Q: What does r²SCAN+U give for Mg2CrV3O8 (space group R-3)?
A: The rms displacement along one axis at 0 K (Mg) is 0.048 Å, the rms displacement along one axis at 0 K (Cr) is 0.036 Å, the rms displacement along one axis at 0 K (V) is 0.038 Å and the rms displacement along one axis at 0 K (O) is 0.051 Å.

Q: What does r2SCAN meta-GGA give for Mg2InPN4 (space group Pmn21)?
A: The rms displacement along one axis at 0 K (Mg) is 0.049 Å, the rms displacement along one axis at 0 K (In) is 0.034 Å, the rms displacement along one axis at 0 K (P) is 0.037 Å and the rms displacement along one axis at 0 K (N) is 0.051 Å.

Task: estimate the r2SCAN meta-GGA result for the barium iron sulfide Ba6Fe8S15 (space group I4/m, No. 87).
Answer: rms displacement along one axis at 0 K (Ba) 0.043 Å, rms displacement along one axis at 0 K (Fe) 0.047 Å and rms displacement along one axis at 0 K (S) 0.056 Å

Task: estimate the r²SCAN+U result for FePO4 (space group Cmcm, No. 63).
Answer: rms displacement along one axis at 0 K (Fe) 0.041 Å, rms displacement along one axis at 0 K (P) 0.038 Å and rms displacement along one axis at 0 K (O) 0.054 Å